Calculations on Zr8C5N3 (R-3m) with r2SCAN meta-GGA yield an incompressibility of 244 GPa.